Simulation summary

At the GFN1-xTB (tight binding) level, ordered In0.6Ga0.4P in I-4m2 shows a lowest optical phonon at the zone centre (negative if imaginary) of 49.66 cm⁻¹.
At the HSE06+D3 level, AgNCO in P2_1/m ((001) in-plane biaxial strain of +2%) shows a lowest optical phonon at the zone centre (negative if imaginary) of 41.60 cm⁻¹.